Computed values

AM05 run on AlFeMn7Ta3 (P3m1) (remark: other calculations of this phase find no net moment) finished: total spin moment = 2.91 μB per formula unit
r2SCAN meta-GGA run on TaTiO4 (Cmmm) finished: total spin moment = 0.80 μB per formula unit
DFT (PBEsol) run on NiScLaO4 (I4mm) finished: total spin moment = 0.44 μB per formula unit
SCAN run on iron telluride (Fm-3m) (remark: not the ground state) finished: total spin moment = 3.29 μB per formula unit
HSE06 hybrid DFT run on thorium dioxide (P-3m1) finished: total spin moment = 0.00 μB per formula unit
DFT-LDA run on TiNb4Sb4 (I4/m) finished: total spin moment = 0.00 μB per formula unit
HSE06 hybrid DFT run on Ti2Fe2RhPtAl2 (P-4m2) (remark: doubtful) finished: total spin moment = 1.00 μB per formula unit
HSE06 hybrid DFT run on Cs2CuSbCl6 (Fm-3m) finished: total spin moment = 0.00 μB per formula unit